## monoclinic ordered Na$_{0.5}$Li$_{0.5}$ZnH$_{3}$ (#15)
r²SCAN results
mean electron effective mass: 0.43 m_e

## LaZr3 (P4/mmm)
r²SCAN results
unscreened plasma energy of free electrons: 4.65 eV
least unscreened plasma energy over polarisations: 4.06 eV
lowest plasmon: 12.70 eV
plasmonic quality −ε1/ε2 at 633 nm: 0.59
sunlight absorbed by an opaque piece: 32 %
daylight through a 10 nm film: 21 %